r2SCAN predicts that Cu₄HfSc₃ (R3̄m, #166) (remark: metallic, and in good metals electrons carry most of the heat) has a B/G of 2.29, a longitudinal wave speed c_L of 4.91 km s⁻¹, a S-wave velocity V_S of 2.58 km s⁻¹, a mean acoustic wave velocity of 2.88 km s⁻¹, a Debye characteristic temperature of 335 K and a κ_L,min of 0.85 W/m·K.
r2SCAN gives Ir₃MnY₂ (R3̄m, #166) (remark: metallic, and in good metals electrons carry most of the heat) a B/G of 2.31, a longitudinal wave speed c_L of 4.61 km s⁻¹, a S-wave velocity V_S of 2.42 km s⁻¹, a mean acoustic wave velocity of 2.70 km s⁻¹, a Debye characteristic temperature of 309 K and a κ_L,min of 0.77 W/m·K.
r2SCAN predicts that B₂La₃N₃Pt₂ (I4/mmm, #139) (remark: metallic, and in good metals electrons carry most of the heat) has a B/G of 1.99, a longitudinal wave speed c_L of 5.43 km s⁻¹, a S-wave velocity V_S of 2.98 km s⁻¹, a mean acoustic wave velocity of 3.32 km s⁻¹, a Debye characteristic temperature of 398 K and a κ_L,min of 1.0 W/m·K.
r2SCAN+rVV10 gives C₇H₇Ag₂BrO₈S (P1̄, #2) a B/G of 3.18, a longitudinal wave speed c_L of 3.52 km s⁻¹, a S-wave velocity V_S of 1.66 km s⁻¹, a mean acoustic wave velocity of 1.87 km s⁻¹, a Debye characteristic temperature of 248 K and a κ_L,min of 0.76 W/m·K.
r2SCAN+rVV10 predicts that C₁₆H₂₀CuN₄O₆ (P1̄, #2) has a B/G of 2.43, a longitudinal wave speed c_L of 4.32 km s⁻¹, a S-wave velocity V_S of 2.23 km s⁻¹, a mean acoustic wave velocity of 2.49 km s⁻¹, a Debye characteristic temperature of 358 K and a κ_L,min of 1.1 W/m·K.
r2SCAN predicts that In₃La₃PdRh₂ (P6̄2m, #189) (remark: metallic, and in good metals electrons carry most of the heat) has a B/G of 3.02, a longitudinal wave speed c_L of 3.87 km s⁻¹, a S-wave velocity V_S of 1.86 km s⁻¹, a mean acoustic wave velocity of 2.09 km s⁻¹, a Debye characteristic temperature of 217 K and a κ_L,min of 0.51 W/m·K.
r2SCAN predicts that AlFe₂Pd₆ (Fmmm, #69) (remark: metallic, and in good metals electrons carry most of the heat) has a B/G of 4.00, a longitudinal wave speed c_L of 4.77 km s⁻¹, a S-wave velocity V_S of 2.07 km s⁻¹, a mean acoustic wave velocity of 2.33 km s⁻¹, a Debye characteristic temperature of 286 K and a κ_L,min of 0.84 W/m·K.
r2SCAN predicts that matlockite-type CaClH has a B/G of 1.62, a longitudinal wave speed c_L of 5.66 km s⁻¹, a S-wave velocity V_S of 3.29 km s⁻¹, a mean acoustic wave velocity of 3.65 km s⁻¹, a Debye characteristic temperature of 426 K and a κ_L,min of 1.0 W/m·K.